| crystal | symmetry | functional | result |
|---|---|---|---|
| monoclinic S6 Se2 V5 | C2/m | r2SCAN | effective mass of holes at 16° to the ab-plane normal 0.79 m_0; hole eff. mass (16° from a) 4.8 m_0; effective hole mass parallel to b 5.8 m_0 |
| NaLi2ScBr6 | C2 | r²SCAN+rVV10 | effective hole mass parallel to b 1.7 m_0; hole eff. mass (4° from a) 1.7 m_0; effective mass of holes at 4° to the ab-plane normal 11 m_0 |
| tetragonal Ce3 N5 P1 | I4/mcm | r2SCAN | hole effective mass m_h* in the (001) plane 28 m_0 |
| SrH4P2O6 | P-1 | r²SCAN+rVV10 | hole effective mass m_h* at 20° to the [1−10] axis 4.0 m_0; m_h at 18° to the (100) plane normal 10 m_0; valence-band hole effective mass at an angle of 17° to c 18 m_0 |
| monoclinic Na2 Se3 Tl2 | C2/m | r²SCAN+rVV10 | effective mass of holes at 22° to the ab-plane normal 0.25 m_0; effective hole mass parallel to b 1.4 m_0; m_h* along [10−1] 2.9 m_0 |
| dravite tourmaline NaMg3Al6Si6O18(BO3)3(OH)4 | - | r2SCAN | hole effective mass m_h* in the (001) plane 3.3 m_0; effective hole mass along the crystallographic c axis 23 m_0 |
| monoclinic Br8 Hg2 Re1 | C2/m | r²SCAN+rVV10 | hole effective mass m_h* at 5° to the [101] axis 1.1 m_0; effective hole mass parallel to b 14 m_0; effective mass of holes at 24° to the ab-plane normal 27 m_0 |
| hexagonal Fe1 In1 La3 S7 | P63 | r2SCAN | hole effective mass m_h* in the (001) plane 47 m_0; effective hole mass along the crystallographic c axis 1.7 m_0 |